Calculated properties

Task: estimate the r²SCAN result for CdZnS2 [Pna21, #33].
Answer: me* 0.19 m0

Task: estimate the MS2 result for half-Heusler HfCoBi [F-43m, #216].
Answer: mean atomic volume 18.9 Å³/atom

Task: estimate the r2SCANh result for fluorite-type SrCl2 [Fm-3m].
Answer: NAC-corrected ω_max at Γ 228 cm-1 and longitudinal-optical (LO) phonon frequency at the Brillouin zone center 228 cm-1
Measurements on it find a zone-centre LO phonon of 223 cm⁻¹ (fluorite, single crystal, 300 K, infrared reflectivity).

Task: estimate the r2SCAN+rVV10 result for Be4AlC2N [P63mc, #186].
Answer: mean atomic volume 7.7 Å³/atom